- orthorhombic antiperovskite Ba3GeO, temperature: 300: r²SCAN+rVV10 four-phonon contribution to the total scattering rate of heat-carrying phonons at 300 K (BTE, r2SCAN) 11 %, Λ_50 at 300 K (phonon BTE, r2SCAN) 8.2 nm
- tetragonal BaB2S4 in I422, temperature: 300: r²SCAN+rVV10 four-phonon contribution to the total scattering rate of heat-carrying phonons at 300 K (BTE, r2SCAN) 7 %, Λ_50 at 300 K (phonon BTE, r2SCAN) 20.3 nm
- monoclinic Tl2Cu2ZrSe4 in C2/m, temperature: 300: r2SCAN four-phonon contribution to the total scattering rate of heat-carrying phonons at 300 K (BTE, r2SCAN) 19 %, Λ_50 at 300 K (phonon BTE, r2SCAN) 5.0 nm
- SrCuAs in P63/mmc, temperature: 300: r2SCAN four-phonon contribution to the total scattering rate of heat-carrying phonons at 300 K (BTE, r2SCAN) 7 %, Λ_50 at 300 K (phonon BTE, r2SCAN) 26.4 nm
- monoclinic Tl2Cu2HfS4 in C2/m, temperature: 300: r2SCAN four-phonon contribution to the total scattering rate of heat-carrying phonons at 300 K (BTE, r2SCAN) 26 %, Λ_50 at 300 K (phonon BTE, r2SCAN) 4.5 nm
- monoclinic OsSbS in P2_1/c: r2SCAN four-phonon contribution to the total scattering rate of heat-carrying phonons at 300 K (BTE, r2SCAN) 3 %
- 2H-CuScO2 in P6_3/mmc, temperature: 300: r2SCAN four-phonon contribution to the total scattering rate of heat-carrying phonons at 300 K (BTE, r2SCAN) 13 %, Λ_50 at 300 K (phonon BTE, r2SCAN) 90.0 nm, κ_L(isotopically pure)/κ_L(natural) − 1 (r2SCAN, 300 K) 2.6 %
- orthorhombic RbK2InP2 in Ibam, temperature: 300: r²SCAN+rVV10 four-phonon contribution to the total scattering rate of heat-carrying phonons at 300 K (BTE, r2SCAN) 17 %, Λ_50 at 300 K (phonon BTE, r2SCAN) 7.9 nm
- cubic ZrPtSi in F-43m, temperature: 300: r2SCAN four-phonon contribution to the total scattering rate of heat-carrying phonons at 300 K (BTE, r2SCAN) 4 %, Λ_50 at 300 K (phonon BTE, r2SCAN) 91.6 nm, κ_L(isotopically pure)/κ_L(natural) − 1 (r2SCAN, 300 K) 2.3 %
- monoclinic Cs3GaS3 in C2/m, temperature: 300: r2SCAN four-phonon contribution to the total scattering rate of heat-carrying phonons at 300 K (BTE, r2SCAN) 12 %, Λ_50 at 300 K (phonon BTE, r2SCAN) 15.8 nm
- tetragonal BePdS2 in P-4m2: r2SCAN four-phonon contribution to the total scattering rate of heat-carrying phonons at 300 K (BTE, r2SCAN) 6 %
- cubic RhSCl in F-43m, temperature: 300: r2SCAN four-phonon contribution to the total scattering rate of heat-carrying phonons at 300 K (BTE, r2SCAN) 3 %, Λ_50 at 300 K (phonon BTE, r2SCAN) 93.7 nm